Crystal & Space group & Method & Density [g/cm3] & Energy relative to competing phases [meV per atom] & Cohesive energy [eV per atom] \\
\hline
V$_{2}$MoO$_{8}$ & Cm & r2SCAN meta-GGA & 3.71 & 24 & 5.73 \\